First-principles data

[r2SCAN meta-GGA] tetragonal Y5Sc4 (I4/mmm, No. 139): elastic constant C11 = 84.1 GPa, elastic constant C12 = 14.0 GPa, elastic constant C13 = 32.7 GPa, elastic constant C33 = 61.8 GPa, elastic constant C44 = 36.6 GPa, elastic constant C66 = 12.3 GPa
[r2SCAN meta-GGA] Sm3Rh4Sn13 (Pm-3n): volume-normalized absorption cross section of a small nanosphere in water (400–700 nm) = 11 μm²/μm³, volume-normalized absorption cross section of a small nanosphere in water (700–1350 nm) = 3.7 μm²/μm³
[r2SCAN+rVV10] hexagonal K6MnTe4 (P63mc, No. 186), at 300 K: intragrain lattice thermal conductivity along a for a grain size of 100 nm = 0.53 W/mK, b-axis lattice thermal conductivity of a single 100 nm grain = 0.53 W/mK, lattice thermal conductivity along the c axis within a single 100 nm grain = 0.55 W/mK
[r2SCAN+rVV10 with HSE06 band edges] Ti3C2Cl2–1L-MoTe2 interface (remark: this method failed a lab check: a barrier's change between two contacts, against spectra): electron Schottky barrier = 0.881 eV, hole Schottky barrier = 0.495 eV
[r2SCAN meta-GGA] hexagonal Sr2YF7 (P63/mmc, No. 194): E_form = -4.2 eV/atom
[r2SCAN meta-GGA] monoclinic Y6PtAs2S3 (C2/m, No. 12): ρλ product along the least favorable axis = 45.7 ×10⁻¹⁶ Ω m²
[r2SCAN meta-GGA] rhombohedral CsRb3MgF6 (R-3c, No. 167): net magnetic moment μ = 0.0 μB per atom
[r2SCAN+rVV10] monoclinic C4H10N4O2 (C2/c, No. 15): energy above hull (E_hull) = 402 meV/atom, crystal binding energy relative to isolated atoms = 4.06 eV/atom, crystallographic density Dx = 1.47 g/cm³
[r2SCAN meta-GGA] monoclinic Cu2HgGeSe2S2 (C2, No. 5): first moment of the normalized phonon density of states = 164 cm^-1, Debye temperature from the mean lattice vibrational frequency = 314 K, width of the widest forbidden frequency range between phonon bands = 44 cm^-1, vibrational zero-point energy = 30.4 meV/atom, cV(298 K) = 0.300 J/(g K)
[HSE06 hybrid DFT] AcCl3 (P63/m), Cl vacancy: donor level (+/0) above Ev = 4.90 eV, donor level (+/0) below Ec = 1.47 eV, acceptor level (0/-) above Ev = 5.77 eV, acceptor level (0/-) below Ec = 0.60 eV
[HSE06 hybrid DFT] Li3NbO4 (P2/c), interstitial Li (remark: further charges may be stable): donor level (+/0) above Ev = 4.58 eV, donor level (+/0) below Ec = 0.90 eV
[r2SCAN+rVV10] Ba2PtSe (R-3m), at 600 K: Λ_median of heat-carrying phonons = 10 nm, median group speed of heat-conducting phonon modes = 1.4 km/s, median lifetime of heat-carrying phonons = 7.1 ps